When Ga2Se3 (α, sphalerite, F-43m) is measured, the smallest direct gap is 2.1 eV. When Ga2Se3 (gallium(III) selenide) in C2/m is calculated with HSE06, the computed direct gap E_g^dir is 0.25 eV, the ρ_calc is 5.45 g cm⁻³ and the ΔE vs. competing phases is 155 meV per atom.